First-principles data

## CsUOBr4 (C2/m)
r2SCAN+rVV10 results
field gradient Vzz (Cs): 6.30 ×10²¹ V/m²
field gradient's asymmetry (Cs): 0.69
quadrupole coupling size (Cs): 0.523 MHz
highest NQR line (Cs): 0.106 MHz
field gradient Vzz (O): 2.47 ×10²¹ V/m²
field gradient's asymmetry (O): 0.15

## CmMnSbO (P4/nmm, tetragonal)
r2SCAN results
field gradient Vzz (Mn): 1.33 ×10²¹ V/m²
field gradient's asymmetry (Mn): 0.16
quadrupole coupling size (Mn): 10.6 MHz
highest NQR line (Mn): 3.18 MHz
field gradient Vzz (Sb): -2.96 ×10²¹ V/m²
field gradient's asymmetry (Sb): 0.12

## IrNi₂Sr (R3̄m, rhombohedral)
r2SCAN results
field gradient Vzz (Sr): -10.1 ×10²¹ V/m²
field gradient's asymmetry (Sr): 0.00
quadrupole coupling size (Sr): 74.6 MHz
highest NQR line (Sr): 12.4 MHz
field gradient Vzz (Ni): -0.82 ×10²¹ V/m²
field gradient's asymmetry (Ni): 0.00

## TbSF (P4/nmm)
r2SCAN results
field gradient Vzz (S): -2.66 ×10²¹ V/m²
field gradient's asymmetry (S): 0.00
quadrupole coupling size (S): 4.47 MHz
highest NQR line (S): 2.23 MHz
field gradient Vzz (F): 1.41 ×10²¹ V/m²
field gradient's asymmetry (F): 0.00

## WInO₂ (C2/m, monoclinic)
r2SCAN+U results
field gradient Vzz (In): -6.81 ×10²¹ V/m²
field gradient's asymmetry (In): 0.42
quadrupole coupling size (In): 127 MHz
highest NQR line (In): 20.9 MHz
field gradient Vzz (W): 10.3 ×10²¹ V/m²
field gradient's asymmetry (W): 0.65

## TaOBrCl₂ (C2/m, monoclinic)
r2SCAN+rVV10 results
field gradient Vzz (Ta): -65.9 ×10²¹ V/m²
field gradient's asymmetry (Ta): 0.16
quadrupole coupling size (Ta): 5055 MHz
highest NQR line (Ta): 1080 MHz
field gradient Vzz (O): -0.65 ×10²¹ V/m²
field gradient's asymmetry (O): 0.42

## Zr6RhSe2 (P-62m)
r2SCAN results
field gradient Vzz (Rh): 14.3 ×10²¹ V/m²
field gradient's asymmetry (Rh): 0.00
field gradient Vzz (Se): -4.89 ×10²¹ V/m²
field gradient's asymmetry (Se): 0.00

## AlBa₂Se₄ (P2₁/m, monoclinic)
r2SCAN+rVV10 results
field gradient Vzz (Al): 2.08 ×10²¹ V/m²
field gradient's asymmetry (Al): 0.42
quadrupole coupling size (Al): 7.38 MHz
highest NQR line (Al): 2.15 MHz

## Pd15Zn4Sb (P4/mmm)
r2SCAN results
field gradient Vzz (Sb): 1.90 ×10²¹ V/m²
field gradient's asymmetry (Sb): 0.00
quadrupole coupling size (Sb): 24.9 MHz
highest NQR line (Sb): 7.48 MHz

## Ba8Au2Sb (Cm)
r2SCAN results
field gradient Vzz (Sb): 5.48 ×10²¹ V/m²
field gradient's asymmetry (Sb): 0.02
quadrupole coupling size (Sb): 71.9 MHz
highest NQR line (Sb): 21.6 MHz

## RbGeTaSe₅ (P1̄, triclinic)
r2SCAN+rVV10 results
field gradient Vzz (Rb): 2.54 ×10²¹ V/m²
field gradient's asymmetry (Rb): 0.16
quadrupole coupling size (Rb): 8.19 MHz
highest NQR line (Rb): 4.11 MHz
field gradient Vzz (Ge): 4.06 ×10²¹ V/m²
field gradient's asymmetry (Ge): 0.69

## Nb₂BaFr₂O₇ (C2/m, monoclinic)
r2SCAN results
field gradient Vzz (Fr): 20.6 ×10²¹ V/m²
field gradient's asymmetry (Fr): 0.02
field gradient Vzz (Ba): 1.55 ×10²¹ V/m²
field gradient's asymmetry (Ba): 0.14
quadrupole coupling size (Ba): 8.84 MHz
highest NQR line (Ba): 4.43 MHz

## K₂CaZr(C₂O₄)₄·8H₂O (I4̄, tetragonal)
r2SCAN+rVV10 results
field gradient Vzz (Ca): 0.76 ×10²¹ V/m²
field gradient's asymmetry (Ca): 0.00
quadrupole coupling size (Ca): 0.748 MHz
highest NQR line (Ca): 0.160 MHz
field gradient Vzz (Zr): -1.33 ×10²¹ V/m²
field gradient's asymmetry (Zr): 0.00

## Sn₄Al₂Ba₃ (C2/m, monoclinic)
r2SCAN results
field gradient Vzz (Al): 1.15 ×10²¹ V/m²
field gradient's asymmetry (Al): 0.92
quadrupole coupling size (Al): 4.09 MHz
highest NQR line (Al): 1.10 MHz

## Pd₅BaGe₂ (Immm, orthorhombic)
r2SCAN results
field gradient Vzz (Ba): -3.23 ×10²¹ V/m²
field gradient's asymmetry (Ba): 0.42
quadrupole coupling size (Ba): 18.4 MHz
highest NQR line (Ba): 9.49 MHz
field gradient Vzz (Ge): 7.81 ×10²¹ V/m²
field gradient's asymmetry (Ge): 0.43

## TiZnLa₂O₆ (R3̄, rhombohedral)
r2SCAN results
field gradient Vzz (O): -1.69 ×10²¹ V/m²
field gradient's asymmetry (O): 0.94
quadrupole coupling size (O): 1.05 MHz
highest NQR line (O): 0.280 MHz